tetragonal Ba2ZrO4(001)/hexagonal BeO(10-10) heterojunction; r2SCAN+rVV10 with HSE06 band edges; VBO (Ba2ZrO4 − BeO) 0.563 eV; CBO (Ba2ZrO4 − BeO) -4.42 eV
Sc4MgRh2Ga (R-3m); r2SCAN; imaginary part of the dielectric constant due to interband transitions at 0.5 eV 74; imaginary part of the dielectric constant due to interband transitions at 0.75 eV 51; imaginary part of the dielectric constant due to interband transitions at 1 eV 33; imaginary part of the dielectric constant due to interband transitions at 1.25 eV 21; imaginary part of the dielectric constant due to interband transitions at 1.5 eV 12; imaginary part of the dielectric constant due to interband transitions at 2 eV 8.4
YCu2 on SiGe(110); r2SCAN; interface energy per unit area -0.44 J/m^2
Rb3OCl (Pnma); r2SCAN+rVV10; magnitude of e²qQ/h at the Cl site 1.23 MHz; highest zero-field quadrupole resonance frequency of the Cl nuclei 0.700 MHz
Zr2CoCu (Amm2); r2SCAN (remark: elastically unstable); elastic tensor component C44 -10.3 GPa; elastic tensor component C55 81.4 GPa; elastic tensor component C66 76.2 GPa
Y5Cu2Bi (I4/mcm); r2SCAN; bare intraband plasma frequency ħω_p 2.12 eV; lowest principal unscreened plasma frequency 1.98 eV; lowest plasmon energy ħω_pl 13.06 eV; −ε1/ε2 at 633 nm 0.35; percentage of solar radiation absorbed by an opaque slab 47 %; luminous transmittance of a 10 nm thick film 45 %
Y2NiPdAl4 (Amm2); r2SCAN; hyperbolic window width 0.00 eV; average interband ε₂ between 800 and 2500 nm 27
ErNiGa (Pnma); r2SCAN; Drude plasma frequency 3.7 eV; r.m.s. band velocity at the Fermi level 0.41 ×10⁶ m/s; Fermi-level density of states g(EF) summed over spin 0.53 per eV per atom; dimensionless electron–phonon coupling (EPC) strength λ 0.50; transport electron-phonon coupling constant 0.49; median phonon energy weighted by α_tr²F(ω)/ω 11 meV